Task: estimate the first-order quasi-harmonic phonons in HSE06 (with r2SCAN's k-mesh correction) result for CuHg2AlS4 (I-4).
Answer: volume at 300 K with vibrations by HSE06 22.17 Å³ per atom and share of the positive part of the expansion at 300 K that modes with a negative Grüneisen parameter cancel, by HSE06 6 %